{"formula": "Mo5O12F3", "sg": "P1", "xc": "r2SCAN+U", "net magnetic moment μ [μB/atom]": 0.00}
{"formula": "Bi1 O3 Ra1", "sg": "I4/m, No. 87", "xc": "DFT (r2SCAN)", "net magnetic moment μ [μB/atom]": 0.00}
{"formula": "In3 Rh1 Sc4", "sg": "P4/mmm, No. 123", "xc": "revTPSS", "remark": "the magnetic order is undecided", "net magnetic moment μ [μB/atom]": 0.00}
{"formula": "I6 Mn1 Rb2", "sg": "Fm-3m, No. 225", "case": "(111) slab, 19.2 Å thick", "xc": "r2SCAN+rVV10", "net magnetic moment μ [μB/atom]": 0.33}
{"formula": "In1 Pu3 Rb3 S8", "sg": "R-3m, No. 166", "xc": "r2SCAN+rVV10", "net magnetic moment μ [μB/atom]": 0.93}
{"formula": "C15 HfCo2", "xc": "DFT (PBE)", "net magnetic moment μ [μB/atom]": 0.42}
{"formula": "Ni6MnBi", "sg": "R-3m", "case": "2 + 2 superlattice", "xc": "HISS", "net magnetic moment μ [μB/atom]": 1.01}
{"formula": "K2BaNpSe4", "sg": "P2/m", "xc": "r2SCAN+rVV10", "net magnetic moment μ [μB/atom]": 0.38}
{"formula": "ordered MnRu2Si0.5Ge0.5", "sg": "P4/mmm, No. 123", "case": "with the lattice vectors of Mn2Co4SiGe", "xc": "DFT (r2SCAN)", "net magnetic moment μ [μB/atom]": 0.76}
{"formula": "CaScRuO6", "sg": "P-31c", "xc": "DFT (r2SCAN)", "net magnetic moment μ [μB/atom]": 0.11}
{"formula": "Ba7 Bi1 S5", "sg": "Cmcm, No. 63", "xc": "r2SCAN+rVV10", "net magnetic moment μ [μB/atom]": 0.07}
{"formula": "BaEuSn", "sg": "Pnma", "xc": "DFT (r2SCAN)", "net magnetic moment μ [μB/atom]": 0.00}